DFT results

crystal; symmetry; theory; result
orthorhombic K2 N2 Si1; Ibam; DFT-r2SCAN; "field gradient Vzz (N) 1.89 ×10²¹ V/m²; field gradient's asymmetry (N) 0.44; quadrupole coupling size (N) 0.933 MHz; highest NQR line (N) 0.803 MHz"
tetragonal Ca2 P1 Pd2 Pt4; I4/mmm; DFT-r2SCAN; "field gradient Vzz (Ca) -1.03 ×10²¹ V/m²; field gradient's asymmetry (Ca) 0.00; quadrupole coupling size (Ca) 1.01 MHz; highest NQR line (Ca) 0.217 MHz; field gradient Vzz (P) 1.78 ×10²¹ V/m²; field gradient's asymmetry (P) 0.00"
cubic Co2 Nb3 Si1; Fd-3m; DFT-r2SCAN; "field gradient Vzz (Nb) -8.74 ×10²¹ V/m²; field gradient's asymmetry (Nb) 0.61; quadrupole coupling size (Nb) 67.6 MHz; highest NQR line (Nb) 10.9 MHz; field gradient Vzz (Co) 0.02 ×10²¹ V/m²; field gradient Vzz (Si) -0.48 ×10²¹ V/m²"
Ca6CuAu3; P21/m; DFT-r2SCAN; "field gradient Vzz (Cu) -2.01 ×10²¹ V/m²; field gradient's asymmetry (Cu) 0.81; quadrupole coupling size (Cu) 10.7 MHz; highest NQR line (Cu) 5.91 MHz"
orthorhombic Na1 S4 U1 Y1; Imma; r2SCAN+rVV10; "field gradient Vzz (Na) -0.187 ×10²¹ V/m²; field gradient's asymmetry (Na) 0.12; quadrupole coupling size (Na) 0.469 MHz; highest NQR line (Na) 0.235 MHz; field gradient Vzz (Y) -2.95 ×10²¹ V/m²; field gradient's asymmetry (Y) 0.55"
trigonal Ir1 O6 Sr1 Ti1; P312; DFT-r2SCAN; "field gradient Vzz (Sr) -4.68 ×10²¹ V/m²; field gradient's asymmetry (Sr) 0.04; quadrupole coupling size (Sr) 34.5 MHz; highest NQR line (Sr) 5.75 MHz; field gradient Vzz (Ti) 1.04 ×10²¹ V/m²; field gradient's asymmetry (Ti) 0.00"
Sc2ZrIr2; P-3m1; DFT-r2SCAN; "field gradient Vzz (Sc) -2.67 ×10²¹ V/m²; field gradient's asymmetry (Sc) 0.00; quadrupole coupling size (Sc) 14.2 MHz; highest NQR line (Sc) 3.04 MHz; field gradient Vzz (Zr) 9.46 ×10²¹ V/m²; field gradient's asymmetry (Zr) 0.00"
trigonal Ga3 Nb1 O14 Si2 Sr3; P321; DFT-r2SCAN; "field gradient Vzz (Si) -2.65 ×10²¹ V/m²; field gradient's asymmetry (Si) 0.00"
orthorhombic Ir2 Rh1 Zn8; Immm; DFT-r2SCAN; "field gradient Vzz (Rh) 3.17 ×10²¹ V/m²; field gradient's asymmetry (Rh) 0.78"
monoclinic Np1 O5 S1; C2/c; r2SCAN+U; "field gradient Vzz (S) 0.75 ×10²¹ V/m²; field gradient's asymmetry (S) 0.96; quadrupole coupling size (S) 1.26 MHz; highest NQR line (S) 0.722 MHz"
gamma-LiBO2; -; DFT-r2SCAN; "field gradient Vzz (Li) 0.22 ×10²¹ V/m²; field gradient's asymmetry (Li) 0.00; quadrupole coupling size (Li) 0.208 MHz; highest NQR line (Li) 0.104 MHz; field gradient Vzz (B) 0.012 ×10²¹ V/m²; field gradient's asymmetry (B) 0.00"
orthorhombic Ge1 Sn3 Sr2; Imm2; DFT-r2SCAN; "field gradient Vzz (Sr) 2.51 ×10²¹ V/m²; field gradient's asymmetry (Sr) 0.98; quadrupole coupling size (Sr) 18.5 MHz; highest NQR line (Sr) 2.83 MHz; field gradient Vzz (Ge) 7.74 ×10²¹ V/m²; field gradient's asymmetry (Ge) 0.37"
CaMg6MnO8; P4/mmm; r2SCAN+U; "field gradient Vzz (Ca) 2.33 ×10²¹ V/m²; field gradient's asymmetry (Ca) 0.00; quadrupole coupling size (Ca) 2.30 MHz; highest NQR line (Ca) 0.492 MHz; field gradient Vzz (Mn) -3.47 ×10²¹ V/m²; field gradient's asymmetry (Mn) 0.00"
trigonal Cs1 Rb1 Sb2 Sn2; P3m1; r2SCAN+rVV10; "field gradient Vzz (Cs) -8.75 ×10²¹ V/m²; field gradient's asymmetry (Cs) 0.00; quadrupole coupling size (Cs) 0.726 MHz; highest NQR line (Cs) 0.156 MHz; field gradient Vzz (Rb) -2.62 ×10²¹ V/m²; field gradient's asymmetry (Rb) 0.00"
trigonal As2 Ca1 Cd2; P-3m1; DFT-r2SCAN; "field gradient Vzz (As) 0.70 ×10²¹ V/m²; field gradient's asymmetry (As) 0.00; quadrupole coupling size (As) 5.24 MHz; highest NQR line (As) 2.62 MHz"
monoclinic Ni2 Pt1 Zn2; C2/m; DFT-r2SCAN; "field gradient Vzz (Ni) -1.16 ×10²¹ V/m²; field gradient's asymmetry (Ni) 0.71; quadrupole coupling size (Ni) 4.55 MHz; highest NQR line (Ni) 2.46 MHz; field gradient Vzz (Zn) 2.72 ×10²¹ V/m²; field gradient's asymmetry (Zn) 0.26"